{"formula": "Ti4CrGa3", "sg": "I4/mmm", "xc": "r2SCAN", "ratio of absorption cross-section to particle volume for a small sphere suspended in water at wavelengths of 400 to 700 nm [μm²/μm³]": 11, "ratio of absorption cross-section to particle volume for a small sphere suspended in water at wavelengths of 700 to 1350 nm [μm²/μm³]": 3.1}
{"formula": "PaOICl", "sg": "R3m", "xc": "r²SCAN+rVV10", "K0 [GPa]": 47}